Computed values

Ba3Al2P4 [Pnma] by HSEsol -> calculated band-gap energy 1.89 eV
NbNi2, (001) film, about 11 Å thick (on the ordered crystal's own axes), with W for the outermost Nb by r²SCAN -> calculated band-gap energy 0.00 eV
Ti4WIr3 [I4/mmm] by OFR2 -> calculated band-gap energy 0.00 eV
Sn3S4Se2 [P3m1] by HSE06 -> calculated band-gap energy 1.57 eV
SrCuInS3 [Cmcm] by HSE06 -> calculated band-gap energy 1.64 eV
MgBi4O8 [P-1], -2% biaxial strain in the (001) plane by r2SCAN+D3(BJ)-ATM -> calculated band-gap energy 1.17 eV
Ag3Si [Pmm2] by HSE06 -> calculated band-gap energy 0.00 eV
ThSe2Br2 [C2/m] by HSE06 -> calculated band-gap energy 2.29 eV
Mn2Fe(PO4)3 [C2/c] by HSE06 -> calculated band-gap energy 2.09 eV
NaPtNpO6 [P-31c] by HSE06 -> calculated band-gap energy 2.13 eV
Rh2SbTe6 [Pm] by r2SCAN+rVV10 -> calculated band-gap energy 0.00 eV
Sr2ZrVO6 [P-1] by HSE06 -> calculated band-gap energy 2.55 eV
Ti6Ga2C [P-62m] by HSE12s -> calculated band-gap energy 0.00 eV
La2Cr2C2N [C2/m] by r²SCAN -> calculated band-gap energy 0.00 eV
SrPtSi3 [Fmm2] by HSE06 -> calculated band-gap energy 0.00 eV
YAgO2 [P63/mmc] by HSE06 -> calculated band-gap energy 4.00 eV